Calculated properties

1. V2Rh3Si [Cmmm, orthorhombic]: r2SCAN magnetic ordering temperature in the mean-field approximation 325 K, θCW -197 K
2. NbVO4 [C2/m, monoclinic]: r²SCAN+U magnetic ordering temperature in the mean-field approximation 39 K, θCW -26 K